Task: estimate the r2SCAN+rVV10 result for monolayer SnO on Ni(111).
Answer: energy per unit area to separate the interface into unrelaxed slabs 1.788 J/m2, interlayer distance 2.206 Å, contact work function 5.023 eV and sheet-induced vacuum level shift -1.125 eV